* C₉H₁₁FN₂O₅ (P2₁, No. 4): r2SCAN+rVV10 number of 2p electrons per nitrogen atom in filled states 3.3, occupied N 2p band center relative to the valence band maximum -5.56 eV, number of 2p electrons per fluorine atom in filled states 5.3, occupied F 2p band center relative to the valence band maximum -4.96 eV
* CuMnSn2Se5 (Cmc21): r2SCAN number of 5p electrons per tin atom in filled states 1.8, number of 4p electrons per selenium atom in filled states 4.6, occupied Se 4p band centre relative to EF -3.03 eV
* Ti₆GaSb (Pm3̄, No. 200): r2SCAN number of 5s electrons per antimony atom in filled states 1.5, occupied Sb 5s band centre relative to EF -10.76 eV, number of 5p electrons per antimony atom in filled states 3.8, occupied Sb 5p band centre relative to EF -4.16 eV
* Mg₂(SeO₃)F₂ (Pnma, No. 62): r2SCAN number of 4p electrons per selenium atom in filled states 2.1, occupied Se 4p band center relative to the valence band maximum -4.41 eV, number of 2p electrons per oxygen atom in filled states 5.1, occupied O 2p band center relative to the valence band maximum -2.32 eV, number of 2p electrons per fluorine atom in filled states 5.8, occupied F 2p band center relative to the valence band maximum -3.49 eV
* SnGeO₄ (I4₁md, No. 109): r2SCAN number of 5s electrons per tin atom in filled states 0.6, occupied Sn 5s band center relative to the valence band maximum -7.01 eV, number of 5p electrons per tin atom in filled states 0.9, occupied Sn 5p band center relative to the valence band maximum -4.29 eV, number of 4s electrons per germanium atom in filled states 0.6, occupied Ge 4s band center relative to the valence band maximum -8.10 eV
* V₆SiC₃ (P2₁/m, No. 11): r2SCAN number of 3d electrons per vanadium atom in filled states 3.9, occupied V 3d band centre relative to EF -2.52 eV, number of 3p electrons per silicon atom in filled states 3.0, occupied Si 3p band centre relative to EF -3.82 eV, number of 2p electrons per carbon atom in filled states 3.4, occupied C 2p band centre relative to EF -4.44 eV
* ScNiB₄ (I4/mmm, No. 139): r2SCAN number of 3d electrons per scandium atom in filled states 1.7, occupied Sc 3d band centre relative to EF -3.24 eV, number of 3d electrons per nickel atom in filled states 8.7, occupied Ni 3d band centre relative to EF -2.86 eV, number of 2p electrons per boron atom in filled states 2.6, occupied B 2p band centre relative to EF -5.15 eV
* Co₆GaB₂ (Immm, No. 71): r2SCAN number of 3d electrons per cobalt atom in filled states 7.8, occupied Co 3d band centre relative to EF -2.50 eV, number of 4s electrons per gallium atom in filled states 1.2, occupied Ga 4s band centre relative to EF -8.13 eV, number of 4p electrons per gallium atom in filled states 2.6, occupied Ga 4p band centre relative to EF -4.50 eV